Calculated properties

According to HSE06, without spin-orbit coupling, triclinic NaErP2S6 in #2 (remark: 4f levels left out) has a computed energy gap of the photodiode's absorbing layer of 3.57 eV.